DFT results

Crystal, Space group, System, Theory, Heat of formation [eV/atom], experiment
α-MoNa₂O₄, -, -, DFT (r2SCAN), -2.24, formation enthalpy = -364 kcal/mol (298 K)
Cu2MgO4, I41/a, -, r2SCAN+rVV10, -1.34, -
GeCl₄, #215, -, rev-vdW-DF2, -1.03, -
IrI₃, #63, no spin, r2SCAN+rVV10, -0.10, -
TbHgPb, P-62m, -, DFT (r2SCAN), -0.39, -
GaCsS₂-mC16, #15, -, r2SCAN+rVV10, -1.26, -
BiTa₉, #59, -, r2SCAN+rVV10, 0.09, -
Hf₅In₂O₁₃, #1, -, DFT (PBE), -2.92, -
BeOHF, #31, -, hybrid DFT (HSE06), -2.34, -
rock-salt NbC, -, -, r2SCAN+rVV10, -0.67, formation enthalpy = -140.7 kJ/mol (298 K)
Au₂LiCl₃, #20, -, hybrid DFT (HSE06), -0.82, -
Ni₉Fe₃Dy₂As₇, #174, -, DFT (PBE), -0.51, -
IrZrHf, #107, -, DFT (r2SCAN), -0.69, -
T2-MgAl2C2, P-3m1, -, LAK, -0.18, -
SnCaSiS₄, #62, -, DFT (r2SCAN), -1.19, -
BiTlS₂, #194, -, r2SCAN+rVV10, -0.50, -